DFT results

DFT (r2SCAN) predicts that Cu2PdNiSc4 [R-3m, rhombohedral] has a shear modulus of 40.2 GPa, a Young's modulus of 107 GPa, a Poisson ratio of 0.33, a density of 5.82 g/cm³, a hydrostatic bulk modulus of 107 GPa and a universal anisotropy index of 0.07.

DFT (r2SCAN) gives Sr3In3Al [C2/m] a shear modulus of 17.1 GPa, a Young's modulus of 44.0 GPa, a Poisson ratio of 0.29, a density of 4.64 g/cm³, a hydrostatic bulk modulus of 34.1 GPa and a universal anisotropy index of 2.2.

DFT (r2SCAN) predicts that GaNiAs [F-43m, cubic] has a shear modulus of 35.1 GPa, a Young's modulus of 96.2 GPa, a Poisson ratio of 0.37, a density of 7.37 g/cm³, a hydrostatic bulk modulus of 122 GPa and a universal anisotropy index of 0.14.

DFT (r2SCAN) gives AgSiBO4 [I-4, tetragonal] a shear modulus of 56.9 GPa, a Young's modulus of 150 GPa, a Poisson ratio of 0.32, a density of 4.46 g/cm³, a hydrostatic bulk modulus of 136 GPa and a universal anisotropy index of 0.23.

r2SCAN+U gives Co2Ge3O8 [C2/m] a shear modulus of 59.6 GPa, a Young's modulus of 160 GPa, a Poisson ratio of 0.34, a density of 5.66 g/cm³, a hydrostatic bulk modulus of 164 GPa and a universal anisotropy index of 3.2. In the lab, Co2Ge3O8 (ordered spinel, P4332) shows a density of 5.51 g/cm³ (X-ray density).

DFT (r2SCAN) predicts that Heusler GaNbRu2 has a shear modulus of 124 GPa, a Young's modulus of 319 GPa, a Poisson ratio of 0.29, a density of 10.4 g/cm³, a hydrostatic bulk modulus of 252 GPa and a universal anisotropy index of 0.00.

r2SCAN+rVV10 predicts that InPd2Na2 [Immm, orthorhombic] has a shear modulus of 19 GPa and a Young's modulus of 50 GPa.

r2SCAN+rVV10 gives PbLa2HO [I-4m2, tetragonal] a shear modulus of 33 GPa and a Young's modulus of 86 GPa.

DFT (r2SCAN) gives SnBeAg2S4 [I-42m, tetragonal] a shear modulus of 22 GPa and a Young's modulus of 60 GPa.

r2SCAN+rVV10 gives GaZr3O [Pnma, orthorhombic] a shear modulus of 78 GPa and a Young's modulus of 199 GPa.

DFT (r2SCAN) gives Sn2In3Mg2 [P-1, triclinic] a shear modulus of 8.1 GPa, a Young's modulus of 22.9 GPa, a Poisson ratio of 0.42, a density of 6.03 g/cm³, a hydrostatic bulk modulus of 45.9 GPa and a universal anisotropy index of 0.58.

r2SCAN+rVV10 gives SbTe [P-3m1, trigonal] a shear modulus of 21.5 GPa, a Young's modulus of 53.0 GPa, a Poisson ratio of 0.23, a density of 6.39 g/cm³, a hydrostatic bulk modulus of 30.2 GPa and a universal anisotropy index of 2.2.